Calculated properties

We ran r2SCAN+rVV10 on Ti₂Se₃S (Pm) (remark: metallic, and in good metals electrons carry most of the heat) and found that its bulk modulus divided by modulus of rigidity is 1.46, its longitudinal wave velocity is 3.88 km/s, its v_t is 2.32 km/s, its mean sound speed is 2.57 km/s, its Debye temperature is 276 K and its minimum lattice thermal conductivity is 0.62 W m-1 K-1.
We ran DFT-r2SCAN on ZrCu₃Si₂ (C2/m) (remark: metallic, and in good metals electrons carry most of the heat) and found that its bulk modulus divided by modulus of rigidity is 2.26, its longitudinal wave velocity is 5.99 km/s, its v_t is 3.16 km/s, its mean sound speed is 3.53 km/s, its Debye temperature is 436 K and its minimum lattice thermal conductivity is 1.2 W m-1 K-1.
We ran r2SCAN+rVV10 on C₉H₆FNO₃S (P1̄) and found that its bulk modulus divided by modulus of rigidity is 2.41, its longitudinal wave velocity is 3.51 km/s, its v_t is 1.81 km/s, its mean sound speed is 2.03 km/s, its Debye temperature is 278 K and its minimum lattice thermal conductivity is 0.84 W m-1 K-1.
When YPd₂Pt₃ (P6/mmm) is calculated with DFT-r2SCAN (remark: metallic, and in good metals electrons carry most of the heat), the bulk modulus divided by modulus of rigidity is 2.58, the longitudinal wave velocity is 4.53 km/s, the v_t is 2.29 km/s, the mean sound speed is 2.57 km/s, the Debye temperature is 292 K and the minimum lattice thermal conductivity is 0.74 W m-1 K-1.
When Ca₂MgScSe₄ (P2/m) is calculated with DFT-r2SCAN (remark: metallic, and in good metals electrons carry most of the heat), the bulk modulus divided by modulus of rigidity is 1.53, the longitudinal wave velocity is 5.29 km/s, the v_t is 3.12 km/s, the mean sound speed is 3.46 km/s, the Debye temperature is 362 K and the minimum lattice thermal conductivity is 0.79 W m-1 K-1.
When Hf3NiAu2Al3 (P-62m) is calculated with DFT-r2SCAN (remark: metallic, and in good metals electrons carry most of the heat), the bulk modulus divided by modulus of rigidity is 2.07, the longitudinal wave velocity is 4.73 km/s, the v_t is 2.56 km/s, the mean sound speed is 2.86 km/s, the Debye temperature is 329 K and the minimum lattice thermal conductivity is 0.82 W m-1 K-1.
We ran r2SCAN+U on WO(PO₄) (C2/c) and found that its bulk modulus divided by modulus of rigidity is 1.33, its longitudinal wave velocity is 5.33 km/s, its v_t is 3.27 km/s, its mean sound speed is 3.61 km/s, its Debye temperature is 465 K and its minimum lattice thermal conductivity is 1.2 W m-1 K-1.
We ran DFT-r2SCAN on VPd4Pt4 (I4/mmm) (remark: metallic, and in good metals electrons carry most of the heat) and found that its bulk modulus divided by modulus of rigidity is 3.13, its longitudinal wave velocity is 4.58 km/s, its v_t is 2.17 km/s, its mean sound speed is 2.44 km/s, its Debye temperature is 296 K and its minimum lattice thermal conductivity is 0.82 W m-1 K-1.